Simulation summary

Task: estimate the r2SCAN+rVV10 result for amorphous hafnium zirconium aluminum lanthanum oxide (Hf0.54Zr0.26Al0.15La0.05O1.9) (remark: a learned potential made the glass).
Answer: harmonic cV at 500 K 0.399 kJ/(kg K) and harmonic cV at 600 K 0.413 kJ/(kg K)

Q: What does r2SCAN+rVV10 give for MgHg2Cl6 [P-1]?
A: The effective hole mass 18° away from the [1−10] direction is 0.91 m_0, the effective hole mass 22° away from the [111] direction is 2.6 m_0 and the effective hole mass 12° away from the [11−1] direction is 7.4 m_0.